DFT results

formula & space group & case & theory & lattice thermal conductivity within one 100 nm grain (a) [W/(m K)] & lattice thermal conductivity within one 100 nm grain (b) [W/(m K)] & lattice thermal conductivity within one 100 nm grain (c) [W/(m K)] \\
\hline
monoclinic Sr2Cu(PO4)2 & #12 & at T = 600 K & r2SCAN & 1.4 & 1.8 & 1.2 \\
corkite (PbFe3(PO4)(SO4)(OH)6) & - & at T = 300 K & r²SCAN+U & 1.1 & 1.1 & 0.92 \\